r2SCAN predicts that Sr2Pt3ZnAs4 (space group P-4m2, #115) has a reflectance at a wavelength of 450 nm of 37 %, a reflectance at a wavelength of 550 nm of 37 %, a reflectance at a wavelength of 633 nm of 48 % and a reflectance at a wavelength of 650 nm of 50 %.